compound & space group & functional & result \\
\hline
GaIn₃S₄ & R3m, #160 & HSE06+D3(BJ) & cell volume (hexagonal axes) 578.9 Å³; number of formula units Z 3 \\
Ta5Ge3C & P63/mcm & r²SCAN & conventional cell volume (Z = 2) 271.8 Å³; volume per atom 15.10 Å³ \\
AlBi₂O₆Ru & R3̄, #148 & GGA-PBEsol & cell volume (hexagonal axes, Z = 3) 344.1 Å³ \\
AlCaHfIr & F4̄3m, #216 & r²SCAN & unit-cell volume 285.5 Å³; number of formula units Z 4; volume per atom 17.85 Å³ \\
HfZr2N3 & I4/mmm & DFT-LDA & volume of the conventional unit cell (12 atoms) 136.4 Å³ \\
Ag₂GaY₈ & C2/m, #12 & GGA-PBEsol & unit cell volume 585.6 Å³; number of atoms in the cell 22 \\
CaTeF6 & Fm-3m & GGA-PBEsol & unit cell volume 645.3 Å³; number of formula units Z 4 \\
Br₂HfSe₂ & P1̄, #2 & HSE06+D3(BJ) & unit cell volume (10 atoms) 261.8 Å³ \\
Al₂GaGeLa₂ & P6̄m2, #187 & r²SCAN & unit cell volume 144.8 Å³; number of formula units Z 1 \\
Cd₄S₂SeTe & R3m, #160 & GGA-PBEsol & cell volume V (hexagonal axes) 671.5 Å³; number of formula units Z 3 \\
Ba₂IrS₆Sr & Fm3̄m, #225 & r²SCAN & conventional cell volume 1051 Å³; number of atoms in the cell 40; volume per atom 26.26 Å³ \\
Al₃PtY₄ & Pmm2, #25 & MACE-MPA-0 (machine-learned potential) & cell volume 193.7 Å³; number of atoms in the cell 8 \\
CN₂TaW₂ & P6̄m2, #187 & GGA-PBE & unit cell volume 63.53 Å³; number of formula units Z 1 \\
Ge₅₃Ni & F4̄3m, #216 & r²SCAN & conventional cell volume 4901 Å³; number of formula units Z 4 \\
P₂Rh₂Tm & I4/mmm, #139 & r²SCAN & cell volume V 151.3 Å³; number of formula units Z 2 \\
Al₂Y₁₃ & P1̄, #2 & r²SCAN & volume of the unit cell (15 atoms) 464.2 Å³ \\